First-principles data

r2SCAN run on tetragonal NaLiSr₄Co₁₆Al₁₂Si₄ (P4mm, tetragonal) finished: total magnetic moment per formula unit = 0.02 μB
r2SCAN run on orthorhombic Na₂HgS₂ (Ibam, orthorhombic) finished: magnetic moment = 0.00 μB per formula unit